First-principles data

- tetragonal MgTaCo2 [P4/mmm], (001) plane strained biaxially by +1.6%: HSE06 (remark: doubtful) energy difference ΔE with respect to the unstrained lattice 5.795 meV atom⁻¹, mean in-plane stress σ∥ (positive = tensile) 3.793 GPa
- trigonal CGe13Si2 [P3m1], (0001) plane strained biaxially by +1%: PET-MAD-S 1.6 (machine-learned potential) energy difference ΔE with respect to the unstrained lattice 2.190 meV atom⁻¹, mean in-plane stress σ∥ (positive = tensile) 1.625 GPa
- tetragonal ordered Hf0.5Zr0.5Pt6In [I4/mmm], biaxially strained by +4.5% in the (110) plane, cell otherwise fixed: PET-MAD-S 1.6 (machine-learned potential) energy difference ΔE with respect to the unstrained lattice 70.94 meV atom⁻¹, mean in-plane stress σ∥ (positive = tensile) 14.44 GPa
- tetragonal KNa4CuO2Se [P4/mmm], +3% strain applied along the [001] axis: MACE-MPA-0+D3(BJ) (machine-learned potential) energy difference ΔE with respect to the unstrained lattice 3.523 meV atom⁻¹, σ_uniaxial (tensile > 0) 1.703 GPa
- Zn2SnSiN4 [I-4], +2% biaxial strain in the (001) plane, other dimensions held: MACE-MPA-0 (machine-learned potential) energy difference ΔE with respect to the unstrained lattice 9.499 meV atom⁻¹, mean in-plane stress σ∥ (positive = tensile) 5.995 GPa
- 2H-tungsten disulfide, +1.5% strain applied along the [11-20] axis: rev-vdW-DF2 energy difference ΔE with respect to the unstrained lattice 2.685 meV atom⁻¹, σ_uniaxial (tensile > 0) 3.252 GPa
- CdZnGe2As4 [I-4], +1.6% uniaxial strain along [001]: GGA-PBEsol energy difference ΔE with respect to the unstrained lattice 1.040 meV atom⁻¹, σ_uniaxial (tensile > 0) 0.902 GPa
- rutile SnO2 [P42/mnm], +3.6% biaxial strain in the (110) plane: GGA-PBEsol energy difference ΔE with respect to the unstrained lattice 44.32 meV atom⁻¹, mean in-plane stress σ∥ (positive = tensile) 15.08 GPa
- La2VNiO6 [R-3], -1% biaxial strain in the (0001) plane: PET-OMat-S (machine-learned potential) (remark: not the ground state) energy difference ΔE with respect to the unstrained lattice 2.279 meV atom⁻¹, mean in-plane stress σ∥ (positive = tensile) -3.009 GPa
- rhombohedral WSSe [R3m], (0001) plane strained biaxially by +1%: rev-vdW-DF2 energy difference ΔE with respect to the unstrained lattice 2.982 meV atom⁻¹, mean in-plane stress σ∥ (positive = tensile) 2.450 GPa
- GaAl3As4 [R3m], -3% biaxial strain in the (0001) plane: GFN1-xTB (tight binding) energy difference ΔE with respect to the unstrained lattice 17.33 meV atom⁻¹, mean in-plane stress σ∥ (positive = tensile) -4.338 GPa
- rock-salt TiC [Fm-3m], -0.5% uniaxial strain along [110]: GFN1-xTB (tight binding) energy difference ΔE with respect to the unstrained lattice 0.256 meV atom⁻¹, σ_uniaxial (tensile > 0) -1.798 GPa
- W3VMn8 [P3m1], +2.4% biaxial strain in the (0001) plane, other dimensions held: r²SCAN (remark: doubtful) energy difference ΔE with respect to the unstrained lattice 28.16 meV atom⁻¹
- SnGe3 [P-4m2], +1% biaxial strain in the (001) plane, other dimensions held: PET-OMAD-S (machine-learned potential) energy difference ΔE with respect to the unstrained lattice 1.916 meV atom⁻¹, mean in-plane stress σ∥ (positive = tensile) 1.177 GPa
- LiIn2SbTe2 [I-4m2], +0.75% biaxial strain in the (110) plane: PBEsol+D3(BJ) energy difference ΔE with respect to the unstrained lattice 0.278 meV atom⁻¹, mean in-plane stress σ∥ (positive = tensile) 0.279 GPa
- L12 TiAl3 [Pm-3m], -0.5% biaxial strain in the (001) plane: EAM (force field) energy difference ΔE with respect to the unstrained lattice 0.459 meV atom⁻¹, mean in-plane stress σ∥ (positive = tensile) -0.897 GPa